PW91 run on orthorhombic TiTaGe2Si2 [F222, No. 22] finished: conventional cell volume (Z = 4) = 370.2 Å³
MACE-MPA-0 (machine-learned potential) run on trigonal In3PbAl8 [P-3m1, No. 164] (remark: doubtful: it relaxed to a cell whose proportions differ from the given one's by over 8%) finished: unit cell volume = 250.9 Å³, number of atoms in the cell = 12, volume per atom = 20.91 Å³
r²SCAN+rVV10 run on ScCdNi4 [F-43m] finished: unit cell volume = 312.4 Å³, number of formula units Z = 4
r²SCAN run on tetragonal Mg8ZnIn5 [I-4, No. 82] finished: unit cell volume = 646.2 Å³, number of atoms in the cell = 28
GGA-PBEsol run on orthorhombic FeCo6Ni2 [Immm, No. 71] finished: volume of the unit cell = 188.9 Å³, number of atoms in the cell = 18
r²SCAN+D3(BJ)-ATM run on Na3InI6 [R-3] finished: conventional cell volume (hexagonal axes, 30 atoms) = 1107 Å³
HSE run on trigonal Ni7SnAl4 [P-3m1, No. 164] finished: cell volume = 146.6 Å³, number of formula units Z = 1, volume per atom = 12.22 Å³
GFN1-xTB (tight binding) run on rhombohedral In4GaAl2P7 [R3m, No. 160] finished: unit cell volume (hexagonal axes) = 1016 Å³, number of formula units Z = 3